Computed values

DFT-HSE06 gives Hf2VTiN4 (Pmm2) (on the lattice of Hf2ZrTiN4) a magnetic moment of 0.22 μ_B/atom.
DFT-r2SCAN gives the (100) triclinic Ba3Al4O9 surface (P-1) (BaO-terminated, with Ba beneath, from the bulk band edges) a surface IP of 4.92 eV.
DFT-r2SCAN predicts that Sc2Ni (P-62m) has a ρλ figure of merit along the worst transport axis of 41.1 ×10⁻¹⁶ Ω m².
r2SCAN+D3(BJ) predicts that a 2D sheet of monoclinic NbMoS2Se2 (C2/m) (1 layer) has a cleaving energy of 0.46 J m-2.
DFT-r2SCAN predicts that orthorhombic Ba2CaOsN4 (Pmmn) has a Ba-site V_zz of 6.81 ×10²¹ V/m², a Ba-site field-gradient asymmetry parameter of 0.82, a magnitude of e²qQ/h at the Ba site of 38.8 MHz, a highest NQR transition frequency for Ba of 21.5 MHz, a Ca-site V_zz of 1.67 ×10²¹ V/m² and a Ca-site field-gradient asymmetry parameter of 0.79.
DFT-r2SCAN predicts that orthorhombic BaMg5Si3 (Cmcm) has a L* value of 78, a CIE 1976 a* coordinate of 0.00, a color parameter b* of -1 and a CIELAB chroma C* of 1.
DFT-r2SCAN predicts that orthorhombic Fe6ZnP4 (Amm2) has a magnetic moment of 0.53 μ_B/atom.
r2SCAN + spin-orbit coupling predicts that LiSrAs (Pnma) has an intrinsic S at 900 K of -75 μV/K.
DFT-r2SCAN gives diffusion of interstitial La in ordered crystalline InGaZnO4 (triply positive) (remark: In r2SCAN another form that isn't compact lies up to 0.5 eV below the one that the barrier counts from) a migration barrier E_m in the [0 1 0] direction of 2.02 eV, an upper bound to the energy barrier for 2D migration in the (1 0 -1) plane of 2.49 eV and an upper limit on E_mig for 3D diffusion of 2.70 eV.
DFT-r2SCAN predicts that monoclinic Ag5Sn2 (C2/c) has a Sn-site V_zz of -5.30 ×10²¹ V/m² and a Sn-site field-gradient asymmetry parameter of 0.39.
DFT-r2SCAN predicts that Ca2TaN3 (Cmc21) has a maximum longitudinal piezoelectric coefficient e_33* of 1.65 C m⁻², a longitudinal d_max of 38.6 pC/N, a maximum shear piezoelectric charge constant of 41.6 pC/N, a hydrostatic d coefficient magnitude of 14.9 pC/N, a maximum g_33 over all directions of 207 mV m/N and a highest thickness coupling coefficient k_t² of 20.9 %.
r2SCAN+rVV10 gives monoclinic K3Cu3Nb2S8 (C2/c) a B/G ratio of 1.86, a P-wave velocity V_P of 3.33 km/s, a transverse sound velocity of 1.87 km/s, a Debye velocity of 2.08 km/s, a Debye characteristic temperature of 213 K and a minimum lattice thermal conductivity of 0.47 W/mK.
r2SCAN+rVV10 gives tetragonal Ba2RhZnN (P4/mmm) an intensity reflection coefficient at 450 nm of 50 %, an intensity reflection coefficient at 550 nm of 53 %, an intensity reflection coefficient at 633 nm of 49 % and an intensity reflection coefficient at 650 nm of 48 %.
DFT-r2SCAN predicts that tetragonal MnFe3 (P4/mmm) has a volume of 12.1 Å^3/atom.
DFT-r2SCAN predicts that orthorhombic K5SbO4F2 (Amm2) has a n(K 3p) per atom summed over filled states of 6.0, a VBM-referenced center of mass of the occupied K 3p partial DOS of -11.30 eV, a n(Sb 5s) per atom summed over filled states of 0.7, a VBM-referenced center of mass of the occupied Sb 5s partial DOS of -5.96 eV, a n(Sb 5p) per atom summed over filled states of 1.2 and a VBM-referenced center of mass of the occupied Sb 5p partial DOS of -2.62 eV.
DFT-HSE06 predicts that orthorhombic BaTm2O4 (Pnma) (remark: 4f levels left out) has a theoretical smallest direct gap of 4.81 eV.
r2SCAN+rVV10 gives tetragonal Ag3CuCl4 (I-42m) a theoretical smallest direct gap of 0.79 eV.
DFT-r2SCAN gives the 237Np Mössbauer spectrum of Sr2Ag2NpS5 (C2/m) a Np Mössbauer isomer shift with respect to NpAl2 of 0.00 mm/s.
DFT-r2SCAN gives monoclinic Ag2US3 (C2/m) an E_above_hull of 35 meV atom⁻¹, a cohesive energy (E_coh) of 4.28 eV per atom, a volumetric mass density of 6.62 g/cc and a formation enthalpy with spin-orbit coupling of -0.926 eV per atom.
r2SCAN with HSE06 band edges predicts that a film of Nb4N5 on SiGe(001) (remark: this method failed its lab check) has an n-type Schottky barrier height of 0.87 eV and a p-type Schottky barrier height of 0.17 eV.
DFT-r2SCAN gives orthorhombic LaZnInS3 (Pnma) a formation energy of -1.39 eV per atom.
HSE06 + spin-orbit coupling gives electrons in Lu3TlC (Pm-3m) a maximum S²σ/τ at 300 K of 8.2 ×10¹⁰ W/(m K² s), a maximum S²σ/τ at 600 K of 13 ×10¹⁰ W/(m K² s) and a maximum S²σ/τ at 900 K of 21 ×10¹⁰ W/(m K² s).
DFT-r2SCAN predicts that orthorhombic MgGaRhO4 (Imma) has an average Bader charge of Mg of 1.76 e, an average Bader charge of Ga of 1.92 e, an average Bader charge of Rh of 1.34 e and an average Bader charge of O of -1.26 e.
optPBE-vdW gives Mg3Ga (Pm-3m) a frequency of the lowest Γ-point optical mode (negative values denote imaginary frequencies) of 126.3 cm-1.
a learned potential, quasi-harmonic to first order, on a structure that the potential relaxed and DFT didn't gives cubic Li2RhGa (F-43m) an average linear thermal expansion coefficient at 300 K (machine-learning potential) of 15.2 ppm/K, a mean α_L (ML potential, 300–1000 K) of 16.8 ppm/K, a thermodynamic Grüneisen parameter at 300 K computed with a machine-learned interatomic potential of 1.42, a constant-volume temperature derivative of pressure at 300 K from a machine-learned force field of 3.86 MPa/K, an a-axis CTE at 300 K (MLIP) of 15.2 ppm/K and a b-axis CTE at 300 K (ML potential) of 15.2 ppm/K.
DFT-r2SCAN predicts that V4Cr3Co (Pmmm) has a magnetic moment of 0.15 μ_B/atom.
r2SCAN+rVV10 predicts that Cmc21 BaZnF4(010) on F-43m BeS(110) has a work of separation W_sep of 0.426 J m-2, a shortest interfacial contact distance of 1.55 angstrom and an interface dipole Δ of -1.46 eV.
DFT-r2SCAN gives cubic Au2HfAl (Fm-3m) a bare plasma frequency ω_pl of 5.93 eV, a v_F,rms of 9.78 ×10⁵ m/s and an interconnect figure of merit ρλ of 13.7 ×10⁻¹⁶ Ω m².
DFT-HSE06 predicts that a nearest-neighbor Si_Ga–Be_Ga pair in cubic GaAs has an E_b (energy cost of separating the pair) for Be_Ga′ + Si_Ga• ⇌ (Be_Ga–Si_Ga)× of 0.28 eV.
DFT-r2SCAN predicts that tetragonal MgTiTa (P4/nmm) has a Mg-site V_zz of -0.31 ×10²¹ V/m², a Mg-site field-gradient asymmetry parameter of 0.00, a magnitude of e²qQ/h at the Mg site of 1.49 MHz, a highest NQR transition frequency for Mg of 0.446 MHz, a Ti-site V_zz of 1.24 ×10²¹ V/m² and a Ti-site field-gradient asymmetry parameter of 0.00.
DFT-r2SCAN gives monoclinic VWMo (C2/m) a small-sphere absorption in water over the 400–700 nm range of 11 μm²/μm³ and a small-sphere absorption in water over the 700–1350 nm range of 4.0 μm²/μm³.
r2SCAN+U+rVV10 gives orthorhombic NH4CuPO4·H2O (Pmn21) an average Bader charge of N of -1.22 e, an average Bader charge of H of 0.55 e, an average Bader charge of Cu of 1.34 e, an average Bader charge of P of 3.86 e and an average Bader charge of O of -1.46 e.